{"formula": "hcp Ag", "sg": "P63/mmc", "xc": "PET-OMat-S (machine-learned potential)", "cell volume [Å³]": 35.70, "number of atoms in the cell": 2}
{"formula": "monoclinic Li2CdCoN2", "sg": "Cm", "xc": "r2SCAN+rVV10", "remark": "doubtful: a missing or small moment may come from starting with too little spin, or none", "volume of the conventional unit cell [Å³]": 133.0, "number of atoms in the cell": 12}
{"formula": "Ca8PdAu5Zn2", "sg": "Fmm2", "xc": "DFT (r2SCAN)", "unit-cell volume [Å³]": 1614, "number of atoms in the cell": 64}
{"formula": "tetragonal CdZn4Se5", "sg": "I-4m2", "xc": "Stillinger-Weber (force field)", "unit cell volume [Å³]": 474.0, "number of formula units Z": 2, "volume per atom [Å³]": 23.70}
{"formula": "Pb2CdS3", "sg": "C2/m", "xc": "r2SCAN+rVV10", "volume of the conventional unit cell (Z = 8) [Å³]": 1155, "volume per atom [Å³]": 24.06}
{"formula": "cubic Fr2NpCl6", "sg": "Fm-3m", "xc": "r2SCAN+U", "volume of the conventional unit cell [Å³]": 1275, "number of atoms in the cell": 36}
{"formula": "tetragonal LaPd2As2", "sg": "P4/mmm", "xc": "DFT (r2SCAN)", "unit cell volume (5 atoms) [Å³]": 99.57}
{"formula": "rhombohedral CoSe", "sg": "R-3m", "xc": "rVV10", "cell volume (hexagonal axes, 12 atoms) [Å³]": 227.5}
{"formula": "rhombohedral Sb2S2Te", "sg": "R3m", "xc": "rVV10", "volume of the unit cell (hexagonal axes) [Å³]": 417.9, "number of formula units Z": 3}
{"formula": "monoclinic Na2Ge2Se5", "sg": "P21/c", "xc": "r2SCAN+rVV10", "unit-cell volume [Å³]": 2017, "number of atoms in the cell": 72}
{"formula": "cubic MgZnGe", "sg": "F-43m", "xc": "DFT (r2SCAN)", "conventional cell volume (Z = 4) [Å³]": 222.1}
{"formula": "BaSrCu4O4", "sg": "I-4m2", "xc": "DFT (PBEsol)", "volume of the conventional unit cell [Å³]": 308.0, "number of formula units Z": 2, "volume per atom [Å³]": 15.40}